Computed values

r2SCAN run on Ti3Fe8Pt [P3m1] finished: cell volume V = 157.8 Å³, number of formula units Z = 1
r2SCAN+rVV10 run on Tl4CeTe4 [C2/m] finished: conventional cell volume (18 atoms) = 638.5 Å³
r2SCAN+rVV10 run on LaYTeSe [R3m] finished: cell volume V (hexagonal axes) = 343.2 Å³, number of formula units Z = 3
r2SCAN+rVV10 run on Zr2NbIn [P4/mmm] finished: volume of the conventional unit cell (Z = 1) = 84.40 Å³
r2SCAN run on NbRh2 [Cmmm] finished: volume of the conventional unit cell = 179.0 Å³, number of formula units Z = 4
r2SCAN run on Sc3ZnGa3 [C2/m] finished: unit cell volume (28 atoms) = 526.7 Å³
r2SCAN run on lanthanum lutetium oxide [P3m1] finished: volume of the unit cell = 73.05 Å³, number of formula units Z = 1
PBEsol run on BaCa2Ag [P4/mmm] finished: conventional cell volume = 141.7 Å³, number of atoms in the cell = 4, volume per atom = 35.41 Å³
PBE run on SbNb2VO10 [Pm] finished: volume of the conventional unit cell = 189.4 Å³, number of atoms in the cell = 14
r2SCAN run on CoNiAgIr [Pmm2] finished: volume of the conventional unit cell = 54.78 Å³, number of formula units Z = 1
r2SCAN run on tetragonal rutile stannic oxide finished: cell volume (Z = 2) = 72.79 Å³
r2SCAN run on Mg2Sb2O7 [C2/m] finished: unit cell volume = 299.9 Å³, number of formula units Z = 2
OFR2 run on TiPdNiAl [F-43m] finished: volume of the unit cell (16 atoms) = 218.5 Å³
r2SCAN run on TlTiSbO6 [P312] finished: volume of the conventional unit cell (Z = 1) = 110.4 Å³
rev-vdW-DF2 run on CaPS3 [R-3] finished: cell volume V (hexagonal axes) = 701.7 Å³, number of atoms in the cell = 30
r2SCAN+rVV10 run on NaGdCl4 [P-1] finished: volume of the unit cell = 297.7 Å³, number of formula units Z = 2
HISS run on Sc3CoNi2 [P4/mmm] (remark: doubtful) finished: volume of the conventional unit cell (6 atoms) = 99.54 Å³, volume per atom = 16.59 Å³
r2SCAN+U run on AlNpO3 [R-3c] finished: unit cell volume (hexagonal axes) = 319.2 Å³, number of atoms in the cell = 30
MACE-MPA-0 (machine-learned potential) run on ZrTiGe4O12 [C2] finished: cell volume = 507.4 Å³, number of formula units Z = 2
CHGNet 0.3.0 (machine-learned potential) run on Na2Fe2OSe2 [I4/mmm] finished: unit cell volume (Z = 2) = 255.7 Å³
r2SCAN run on La2NiAu [Pmma] finished: unit cell volume = 202.2 Å³, number of atoms in the cell = 8, volume per atom = 25.28 Å³
r2SCAN run on Zr5As2Te4 [C2/m] finished: conventional cell volume (22 atoms) = 552.6 Å³
PET-MAD-S 1.6+D3(BJ) (machine-learned potential) run on carbon disulphide [P42/mnm] finished: volume of the conventional unit cell (Z = 2) = 159.5 Å³, volume per atom = 26.59 Å³
r2SCAN run on Pt2CuGa [P4/mmm] finished: cell volume V = 55.84 Å³, number of atoms in the cell = 4